cubic V1 W1 (Fd-3m, no. 227), in the unit cell of TaW by PBEsol+DMFT => electronic specific heat coefficient Cel/T 7.698 mJ/(mol K²)
tetragonal La2 Ni4 Tl3 Zn1 (P-4m2, no. 115) by PBEsol+DMFT => electronic specific heat coefficient Cel/T 24.69 mJ/(mol K²)
tetragonal Cd1 Ti2 (I4/mmm, no. 139), in the unit cell of Ti2Zn by PBEsol+DMFT => electronic specific heat coefficient Cel/T 8.328 mJ/(mol K²)
trigonal Al3 Co1(10-10) (P-3m1, no. 164), 14.6 Å thin film by PBEsol+DMFT => electronic specific heat coefficient Cel/T 8.296 mJ/(mol K²)